Simulation summary

* D019 YMg₃ in P6₃/mmc: r²SCAN ΔE_hull 9 meV/atom, atomisation energy per atom 2.40 eV/atom, Fermi-level density of states 0.77 per eV per atom, unenhanced Sommerfeld coefficient γ 7.24 mJ/(mol K²), density 2.68 g/cm3
* Sc3IrZn3Ge2 in P-62m: r²SCAN ΔE_hull 0.0 meV/atom, atomisation energy per atom 4.23 eV/atom, Fermi-level density of states 0.47 per eV per atom, unenhanced Sommerfeld coefficient γ 9.90 mJ/(mol K²), density 7.17 g/cm3, ΔEf with SOC -0.739 eV/atom
* CaYZn₄ in Immm: r²SCAN ΔE_hull 18 meV/atom, atomisation energy per atom 2.38 eV/atom, Fermi-level density of states 0.48 per eV per atom, unenhanced Sommerfeld coefficient γ 6.84 mJ/(mol K²), density 5.26 g/cm3
* Ti₃Au₂In₃ in P6̄2m: r²SCAN ΔE_hull 20 meV/atom, atomisation energy per atom 3.86 eV/atom, Fermi-level density of states 0.59 per eV per atom, unenhanced Sommerfeld coefficient γ 11.12 mJ/(mol K²), density 9.65 g/cm3, ΔEf with SOC -0.370 eV/atom
* IrNi in P4/mmm: PET-OMAD-S (machine-learned potential) standard entropy at 298.15 K 63.82 J/(mol K)
* SrCuMnS₃ in P2₁/m: r²SCAN ΔE_hull 63 meV/atom, atomisation energy per atom 4.19 eV/atom, Fermi-level density of states 0.33 per eV per atom, unenhanced Sommerfeld coefficient γ 4.68 mJ/(mol K²), density 4.23 g/cm3
* Ta₃Pd in Pm3̄n: PET-OMAD-S (machine-learned potential) lowest ω_opt(Γ) (< 0 if imaginary) 94.78 cm^-1, directionally averaged linear coefficient of thermal expansion (CTE) at room temperature 6.505 ×10⁻⁶ K⁻¹, Grüneisen constant γ at room temperature 1.674, constant-pressure heat capacity at room temperature 97.44 J/(mol K), standard entropy at 298.15 K 154.48 J/(mol K)
* BaNi₉P₅ in P6₃/mmc: r²SCAN ΔE_hull 0.0 meV/atom, atomisation energy per atom 4.77 eV/atom, Fermi-level density of states 0.55 per eV per atom, unenhanced Sommerfeld coefficient γ 19.4 mJ/(mol K²), density 6.96 g/cm3
* orthorhombic germanium monosulfide (GeS) in Pnma: r2SCAN+rVV10 constant-volume heat capacity (Cv, 50 K) 14.4 J/(mol K), constant-volume heat capacity (Cv, 100 K) 29.4 J/(mol K), constant-volume heat capacity (Cv, 200 K) 42.4 J/(mol K), constant-volume heat capacity (Cv, 298 K) 46.2 J/(mol K), constant-volume heat capacity (Cv, 600 K) 49.0 J/(mol K), constant-volume heat capacity (Cv, 1000 K) 49.6 J/(mol K); vs observed: heat capacity 11.424 cal/(mol K) (298 K)
* Ni₁₅PtAl₄ in P4/mmm: r²SCAN ΔE_hull 31 meV/atom, atomisation energy per atom 4.83 eV/atom, Fermi-level density of states 0.76 per eV per atom, unenhanced Sommerfeld coefficient γ 35.8 mJ/(mol K²), density 8.81 g/cm3, ΔEf with SOC -0.343 eV/atom
* AlTi₄S₈ in R3̄m: r²SCAN ΔE_hull 68 meV/atom, atomisation energy per atom 5.00 eV/atom, Fermi-level density of states 0.31 per eV per atom, unenhanced Sommerfeld coefficient γ 9.4 mJ/(mol K²), density 3.30 g/cm3
* Co₄Cu₅ in I4/mmm, on the lattice of Pd4Cu5: PBEsol+DMFT γ 189.54 mJ/(mol K²)
* Co₂RhIr in I4̄m2: r²SCAN ΔE_hull 81 meV/atom, atomisation energy per atom 5.44 eV/atom, Fermi-level density of states 1.14 per eV per atom, unenhanced Sommerfeld coefficient γ 10.72 mJ/(mol K²), density 13.62 g/cm3, ΔEf with SOC 0.055 eV/atom
* LuCuCoP₂ in I4̄m2: PBEsol+DMFT γ 4.280 mJ/(mol K²)
* CuInO in P3: PET-MAD, harmonic, on a structure that the potential relaxed and DFT didn't ω_upper/ω_lower of the lowest phonon gap (MLIP, 1 if none) 1, zero-point energy from a machine-learned potential 44.9 meV/atom, S_vib (298 K, MLIP) 86.1 J/(mol K)
* ordered Sn₀.₅Ge₀.₅Se₂ in P4̄2c: r2SCAN+rVV10 phonon entropy Sph(50 K) 22.5 J/(mol K), phonon entropy Sph(100 K) 50.7 J/(mol K), phonon entropy Sph(200 K) 92.1 J/(mol K), phonon entropy Sph(298 K) 119.7 J/(mol K), phonon entropy Sph(600 K) 170.4 J/(mol K), phonon entropy Sph(1000 K) 208.5 J/(mol K)
* CaRhSn₂ in P2₁/m: PBEsol+DMFT γ 3.796 mJ/(mol K²)
* Cu₃V₄S₈ in Cm: r²SCAN ΔE_hull 73 meV/atom, atomisation energy per atom 4.52 eV/atom, Fermi-level density of states 0.21 per eV per atom, unenhanced Sommerfeld coefficient γ 7.5 mJ/(mol K²), density 4.25 g/cm3
* Ca₃Au₃Ga₂ in Cmcm: r²SCAN ΔE_hull 39 meV/atom, atomisation energy per atom 3.53 eV/atom, Fermi-level density of states 0.50 per eV per atom, unenhanced Sommerfeld coefficient γ 9.36 mJ/(mol K²), density 7.80 g/cm3, ΔEf with SOC -0.775 eV/atom
* BaPtZnGe₂ in I4̄m2: r²SCAN ΔE_hull 81 meV/atom, atomisation energy per atom 3.98 eV/atom, Fermi-level density of states 0.38 per eV per atom, unenhanced Sommerfeld coefficient γ 4.50 mJ/(mol K²), density 8.38 g/cm3, ΔEf with SOC -0.582 eV/atom
* CsNpI₆ in R3̄m: r2SCAN+rVV10 ΔE_hull 91 meV/atom, atomisation energy per atom 2.91 eV/atom, Fermi-level density of states 0.36 per eV per atom, unenhanced Sommerfeld coefficient γ 6.88 mJ/(mol K²), density 5.11 g/cm3, ΔEf with SOC -1.107 eV/atom
* calcium magnesium oxide (CaMgO2) in Pmmn: r²SCAN phonon entropy Sph(50 K) 1.6 J/(mol K), phonon entropy Sph(100 K) 11.6 J/(mol K), phonon entropy Sph(200 K) 42.8 J/(mol K), phonon entropy Sph(298 K) 71.6 J/(mol K), phonon entropy Sph(600 K) 133.6 J/(mol K), phonon entropy Sph(1000 K) 182.8 J/(mol K)
* CrTa₂Se₄ in C2/m: r²SCAN ΔE_hull 35 meV/atom, atomisation energy per atom 5.06 eV/atom, Fermi-level density of states 0.31 per eV per atom, unenhanced Sommerfeld coefficient γ 5.11 mJ/(mol K²), density 8.74 g/cm3, ΔEf with SOC -0.843 eV/atom
* CmTe₂ in P4/nmm: r2SCAN+rVV10 ΔE_hull 0.0 meV/atom, atomisation energy per atom 4.39 eV/atom, Fermi-level density of states 0.16 per eV per atom, unenhanced Sommerfeld coefficient γ 0.45 ×10⁻⁴ k_B/K per atom, density 9.36 g/cm3, net magnetisation 0.00 μB per formula unit